Simulation summary

WC gives InO4P in P6222 a volume of the unit cell (Z = 3) of 330.8 Å³ and a volume per atom of 18.38 Å³.
r2SCAN gives Rh7Sb6Tb4 in Im-3m a volume of the unit cell of 669.8 Å³ and a number of formula units Z of 2.
r2SCAN gives cubic CsGeI3 a volume of the unit cell of 208.5 Å³, a number of atoms in the cell of 5 and a volume per atom of 41.70 Å³.
PET-OMAD-S (machine-learned potential) gives Al3CuMoNb in R3m a volume of the unit cell (hexagonal axes, Z = 3) of 258.0 Å³.
r2SCAN+U gives F7Fe2 in Imma a volume of the unit cell of 492.5 Å³ and a number of formula units Z of 4.
N12 gives AlGaO12Sc2W2 in P-3 a volume of the unit cell of 187.7 Å³ and a number of formula units Z of 1.
r2SCAN+rVV10 gives MgBeTe2 in P3m1 a volume of the unit cell of 101.5 Å³, a number of formula units Z of 1 and a volume per atom of 25.38 Å³.
r2SCAN predicts that Ca3LaCo4N4 in P-42m has a volume of the unit cell (Z = 1) of 184.2 Å³ and a volume per atom of 15.35 Å³.
r2SCAN gives Fe5Ni6Si in Pmmm a volume of the unit cell of 132.7 Å³ and a number of formula units Z of 1.
SevenNet-l3i5 (machine-learned potential) gives FeIn5Mn4 in P4/mmm (remark: doubtful: it relaxed to a cell whose proportions differ from the given one's by over 8%) a volume of the unit cell of 178.2 Å³ and a number of formula units Z of 1.
r2SCAN gives BGeLaO5 in P31 a volume of the unit cell of 293.3 Å³, a number of atoms in the cell of 24 and a volume per atom of 12.22 Å³.
r2SCAN gives AsO6SnTa in P312 a volume of the unit cell (Z = 1) of 106.4 Å³ and a volume per atom of 11.82 Å³.
vdW-DF2 gives γ′-Co4N a volume of the unit cell (5 atoms) of 55.55 Å³.
rev-vdW-DF2 predicts that V4ZrS10 in P-3m1 has a volume of the unit cell (Z = 1) of 266.6 Å³.
r2SCAN predicts that GaLi7 in P-1 has a volume of the unit cell (Z = 1) of 143.2 Å³.
PET-OMat-S (machine-learned potential) gives BFe in Pnma a volume of the unit cell of 63.75 Å³ and a number of formula units Z of 4.